{"formula": "GaSmBa2S5", "sg": "Ima2, no. 46", "xc": "derived from HSE06, and from the study of doping limits (r2SCAN, against HSE06's band edges)", "separation of the n-type and p-type Fermi-level pinning energies [eV]": 0.91}